First-principles data

r2SCAN+U run on BiNiO(AsO₄) in P-1, #2 finished: convex hull distance ΔE_hull = 0.0 meV/atom, mass density = 6.71 g cm⁻³, formation energy with SOC = -1.410 eV per atom